Calculated properties

crystal & method & remark & result \\
\hline
GaSe/BiOI bilayer & HSE06 with r2SCAN's spin-orbit shift & - & computed E_g(BiOI) 2.015 eV; computed E_g(GaSe) 2.983 eV \\
SnO/MoSTe bilayer & HSE06 with r2SCAN's spin-orbit shift & - & computed E_g(MoSTe) 1.49 eV; computed E_g(SnO) 3.96 eV \\
BiTeBr on MgAl2S4 & HSE06 with r2SCAN's spin-orbit shift & - & computed E_g(MgAl2S4) 3.02 eV; computed E_g(BiTeBr) 1.41 eV \\
WSe2/SnS bilayer & HSE06 with r2SCAN's spin-orbit shift & - & computed E_g(SnS) 2.13 eV; computed E_g(WSe2) 1.72 eV \\
CdCl2/Sb2Te3 bilayer & HSE06 with r2SCAN's spin-orbit shift & - & computed E_g(Sb2Te3) 0.718 eV; computed E_g(CdCl2) 5.39 eV \\
PtSSe on MoSTe & HSE06 with r2SCAN's spin-orbit shift & - & computed E_g(MoSTe) 1.49 eV; computed E_g(PtSSe) 2.11 eV \\
CdI2/WSi2N4 bilayer & HSE06 with r2SCAN's spin-orbit shift & - & computed E_g(WSi2N4) 2.73 eV; computed E_g(CdI2) 3.12 eV \\
WTeS/PdSe2 bilayer & HSE06 with r2SCAN's spin-orbit shift & - & computed E_g(PdSe2) 2.25 eV; computed E_g(WTeS) 1.65 eV \\
WTeS/Mo0.75W0.25S2 bilayer & HSE06 with r2SCAN's spin-orbit shift & - & computed E_g(Mo0.75W0.25S2) 2.06 eV; computed E_g(WTeS) 1.65 eV \\
WSi2N4/MgPSe3 bilayer & HSE06 with r2SCAN's spin-orbit shift & - & computed E_g(MgPSe3) 3.04 eV; computed E_g(WSi2N4) 2.73 eV \\
MgAl2S4/ZrS3 bilayer & HSE06 with r2SCAN's spin-orbit shift & - & computed E_g(ZrS3) 2.013 eV; computed E_g(MgAl2S4) 3.018 eV \\
SnSe2 on PtTeSe & HSE06 with r2SCAN's spin-orbit shift & - & computed E_g(PtTeSe) 1.13 eV; computed E_g(SnSe2) 1.45 eV \\
PbI2/MoSTe bilayer & HSE06 with r2SCAN's spin-orbit shift & - & computed E_g(MoSTe) 1.49 eV; computed E_g(PbI2) 2.54 eV \\
HfS3/MoO3 bilayer & HSE06 with r2SCAN's spin-orbit shift & unreliable, as it has next to no gap & computed E_g(MoO3) 3.04 eV; computed E_g(HfS3) 1.94 eV \\
PtSe2 on Sb2Te3 & HSE06 with r2SCAN's spin-orbit shift & - & computed E_g(Sb2Te3) 0.718 eV; computed E_g(PtSe2) 1.74 eV \\